compound	symmetry	case	theory	remark	result
rhombohedral CaSi(BO₃)₂	R3̄	Ge-for-B substitution	r2SCAN with HSE06 band edges	-	zero phonon line (hole capture at charge -1) 4.82 eV; relaxation energy (hole capture at charge -1) 1.71 eV; mean phonon energy (hole capture at charge -1) 69 meV; classical barrier to nonradiative capture (hole capture at charge -1) 1.41 eV; emission peak if radiative (hole capture at charge -1) 3.11 eV; emission width at 300 K (hole capture at charge -1) 0.87 eV
Ba3(VO)2(PO4)4	P-1	O vacancy, site 2i at 0.47 0.02 0.19	r2SCAN with HSE06 band edges	further charges may be stable	zero phonon line (hole capture at charge +1) 1.70 eV; relaxation energy (hole capture at charge +1) 0.91 eV; mean phonon energy (hole capture at charge +1) 87 meV; lower bound on the Huang Rhys factor (hole capture at charge +1) 10.5; classical barrier to nonradiative capture (hole capture at charge +1) 0.17 eV; emission peak if radiative (hole capture at charge +1) 0.79 eV
tetragonal Sc₂WO₆	P4₂/mnm	Sc on the W site	r2SCAN with HSE06 band edges	further charges may be stable	zero phonon line (electron capture at charge -2) 2.99 eV; relaxation energy (electron capture at charge -2) 1.02 eV; mean phonon energy (electron capture at charge -2) 58 meV; lower bound on the Huang Rhys factor (electron capture at charge -2) 17.6; classical barrier to nonradiative capture (electron capture at charge -2) 0.96 eV; emission peak if radiative (electron capture at charge -2) 1.97 eV
orthorhombic BaGeOF₄	Pbcm	Al-for-Ge substitution	r2SCAN with HSE06 band edges	further charges may be stable	zero phonon line (electron capture at charge 0) 4.16 eV; relaxation energy (electron capture at charge 0) 1.55 eV; mean phonon energy (electron capture at charge 0) 56 meV; lower bound on the Huang Rhys factor (electron capture at charge 0) 27.7; classical barrier to nonradiative capture (electron capture at charge 0) 1.09 eV; emission peak if radiative (electron capture at charge 0) 2.60 eV